DFT results

the N2Zr3 (01-12) surface (R-3c) was studied in DFT (r2SCAN) (remark: on (01−12), with the saddle 0.78 eV below the gas), where its r2SCAN E_act for surface dissociation of H2O (gas-phase initial state) equals 0.00 eV.